Formula & Space group & Method & Remark & Magnetic moment [μB per formula unit] \\
\hline
LaYBeO$_4$ & P2$_1$/c, monoclinic & r2SCAN & - & 0.00 \\
BeCo$_2$O$_4$ & Fd$\bar{3}$m, cubic & PBE+U & - & 0.00 \\
Bi2ScSe4Cl & C2/m & r²SCAN+rVV10 & - & 0.00 \\
EuTh$_4$As$_5$ & C2/m, monoclinic & r²SCAN+rVV10 & - & 0.00 \\
PCl$_9$ & C2, monoclinic & r²SCAN+rVV10 & - & 0.00 \\
CaBe2Ge2-type UCo$_2$P$_2$ & - & LDA+SOC & other calculations of this phase find no net moment & 0.99 \\
CsBaLaWO$_6$ & R3, rhombohedral & r2SCAN & - & 0.00 \\
Ni3Fe & I4/mmm & PBEsol & - & 4.46 \\
Be$_3$(SH)$_2$Se$_2$ & Fdd2, orthorhombic & r²SCAN+rVV10 & - & 0.00 \\
Ta$_2$Mn$_3$Al & P4/mmm, tetragonal & HSE06 & another spin order may be lower & 1.96 \\
Bi3GaTe6 & P31m & r²SCAN+rVV10 & - & 0.00 \\
NaRa$_2$AmO$_6$ & Fm$\bar{3}$m, cubic & r2SCAN & - & 0.00 \\
BaCoGe$_2$ & Cmcm, orthorhombic & r2SCAN & - & 0.00 \\
FePd$_3$ & P6$_3$/mmc, hexagonal & r2SCAN & - & 4.29 \\
SnGe5Si & Cc & r2SCAN & - & 0.00 \\
CsRbS & F$\bar{4}$3m, cubic & r2SCAN & - & 0.00 \\
Pd$_7$Se$_4$ & P2$_1$2$_1$2, orthorhombic & r²SCAN+rVV10 & - & 0.00 \\
MnNpI$_6$ & P$\bar{3}$1m, trigonal & r²SCAN+U+rVV10 & - & 0.00 \\
Y$_3$ZnS$_2$ & Immm, orthorhombic & r2SCAN & - & 0.00 \\
Li2Se & P42/mnm & r²SCAN+rVV10 & - & 0.00 \\
Ho2IrGe & P21/m & r2SCAN & 4f moments left out & 0.00 \\
Bi$_2$VTe$_5$ & P$\bar{1}$, triclinic & r²SCAN+rVV10 & the magnetic order is undecided & 1.58 \\
TlCuBeSe2 & Cmme & r²SCAN+rVV10 & - & 0.00 \\
AgNiF$_4$ & P2/c, monoclinic & r²SCAN+U & the magnetic order is undecided & 0.00 \\
UMn$_2$Na$_3$S$_6$ & #12 & r2SCAN & - & 1.00 \\
KNaSO$_4$ & P31c, trigonal & r2SCAN & - & 0.00 \\
ZnPdV2O6 & C2/m & r²SCAN+U & the magnetic order is undecided & 2.14 \\
MnInCu$_2$Se$_4$ & #121 & r²SCAN+rVV10 & - & 4.0 \\
V6GaSi & Pm-3 & r2SCAN & - & 2.33 \\
ThZnSbP & P3m1 & HSE06 & - & 0.00 \\
Li$_3$Tm$_2$Ir & P4/mmm, tetragonal & PBE & 4f moments left out & 0.00 \\
Rh$_3$WO$_8$ & P2, monoclinic & PBEsol & - & 0.00 \\